Simulation summary

Within DFT-r2SCAN, MgZn2-type LuRe2 is found to have an energy above hull of 0.0 meV/atom, a cohesive energy of 6.82 eV/atom, a states at Fermi level of 0.68 per eV per atom, an unenhanced Sommerfeld coefficient of 4.77 mJ/(mol K²), a density of 16.92 g/cm³ and a formation energy with spin-orbit coupling of -0.358 eV/atom.
YHfCo10 (Pmmm) was studied in DFT-r2SCAN, where its energy above hull equals 53 meV/atom, its cohesive energy equals 4.89 eV/atom, its states at Fermi level equals 0.75 per eV per atom, its unenhanced Sommerfeld coefficient equals 21.2 mJ/(mol K²), its density equals 8.93 g/cm³ and its formation energy with spin-orbit coupling equals -0.083 eV/atom.